Formula; Space group; Theory; k_film(365 nm); n (film, λ = 365 nm)
orthorhombic dicobalt silicide; -; r2SCAN, with independent particles; 2.22; 2.13
Ti₂CrO₅; P-1; r2SCAN+U with the gap of HSE06, with independent particles; 0.18; 2.37